Calculated properties

formula  space group  system  functional  calculated minimum direct G0W0 band gap without excitonic effects [eV]
Ca2V2O7 (calcium pyrovanadate)  P-1, no. 2  gap: G0W0  G0W0@r²SCAN  5.21
Na3Au2InO4  I222  gap: G0W0  G0W0@r²SCAN  2.98